DFT results

* orthorhombic Ag2Li3F12 in Cmm2: r²SCAN unit cell volume (34 atoms) 398.1 Å³
* hexagonal Mn2Er in P63/mmc: r²SCAN unit cell volume (12 atoms) 233.4 Å³
* orthorhombic Ca3GeS in Imma: r²SCAN+rVV10 unit cell volume 561.6 Å³, number of formula units Z 4
* tetragonal Ag3K2Cl8 in P4/mmm: r²SCAN+rVV10 unit cell volume (Z = 1) 329.4 Å³